| Formula | Space group | Case | Functional | Remark | Result |
|---|---|---|---|---|---|
| RbH3P2O6(011) surface | No. 2 | - | r²SCAN+rVV10 | - | surface energy 0.3 J/m2 |
| Cu2Pt9Ta | No. 123 | molybdenum dopant on a tantalum site (Mo_Ta), sublattice concentration 1/4 | PBEsol | - | density of states within about 0.4 eV of the Fermi level 0.885 states/eV per atom |
| AlCdSbTe | No. 160 | chromium dopant on an aluminum site (Cr_Al) | r²SCAN+rVV10 with HSE06 band edges | - | transition level above valence band (+1/0) 0.13 eV; transition level below conduction band (+1/0) 1.65 eV; transition level above valence band (0/-1) 0.85 eV; transition level below conduction band (0/-1) 0.93 eV; transition level above valence band (-1/-2) 1.56 eV; transition level below conduction band (-1/-2) 0.22 eV |
| GaNi16La2 | No. 160 | - | r2SCAN | - | magnetisation 0.33 T; spin polarisation at Fermi level -59 % |
| ZnZrBaAs3 | No. 11 | - | r²SCAN+rVV10 | - | mean Bader charge (Ba) 1.36 e; mean Bader charge (Zr) 1.77 e; mean Bader charge (Zn) 0.40 e; mean Bader charge (As) -1.18 e |
| Ba6Ir2Au | P-31m | - | r2SCAN | - | electrons outside the atoms per formula unit 0.13 |
| Zn6HfMg2 | No. 71 | - | r2SCAN | - | states at the Fermi level 0.33 per eV per atom |
| GeSi10C5 | P3m1 | at 4 GPa | PBEsol | - | volume 12 Å³/atom |
| non-crystalline Al-Zr-O (cation ratio Al:Zr = 66:34) | - | - | r²SCAN+rVV10 | a learned potential made the glass | harmonic heat capacity (500 K) 0.754 J/(g K); harmonic heat capacity (600 K) 0.788 J/(g K) |
| PbCdSeTe | No. 156 | under 1.5 GPa pressure | r²SCAN+D3(BJ) | - | lattice constant a 4.298 Å; lattice constant c 16.07 Å; density 6.796 g/cm³; mean distance to the nearest neighbour 2.787 Å; shortest distance from Pb to its first shell of neighbours 2.816 Å; longest distance from Pb to its first shell of neighbours 3.008 Å |
| Pt5Mo3 | No. 25 | uniaxial strain ∥ [100]: +2.4% | PBEsol | - | density of states within about 0.2 eV of the Fermi level 0.878 states/eV per atom; energy relative to the unstrained cell 6.469 meV/atom; uniaxial stress, positive in tension 5.848 GPa |
| RbKAl2Ta2O6F6 | Cm | - | r2SCAN | - | density 4.83 g/cm³; energy above competing phases 22 meV/atom; cohesive energy 5.95 eV/atom |
| PtIrRuTi | No. 47 | - | r2SCAN | - | states at the Fermi level per eV per atom of its element (Ti 3d) 0.50; states at the Fermi level per eV per atom of its element (Ru 4d) 1.26; states at the Fermi level per eV per atom of its element (Ir 5d) 0.59; states at the Fermi level per eV per atom of its element (Pt 5d) 0.29 |
| Cu2PO4 | P-1 | - | r2SCAN | - | mean on site force constant (Cu) 160 N/m; mean on site force constant (P) 928 N/m; mean on site force constant (O) 336 N/m |
| Sn2NiY8 | No. 12 | 119Sn Mössbauer parameters | r2SCAN | - | isomer shift against CaSnO3 or SnO2 (Sn) 1.73 mm/s; quadrupole splitting (Sn) -0.85 mm/s; field gradient Vzz (Sn) 10.2 ×10²¹ V/m²; field gradient's asymmetry (Sn) 0.20 |
| SrLi2Rb2F7 | No. 12 | - | HSE06 | - | theoretical band gap 0.9 eV |